Simulation summary

r²SCAN predicts that LaZrO2N in No. 62 (at 300 K) has a 50% quantile of the κ_L-weighted phonon frequency distribution of 62 cm⁻¹ and a 90% quantile of the κ_L-weighted phonon frequency distribution of 278 cm⁻¹.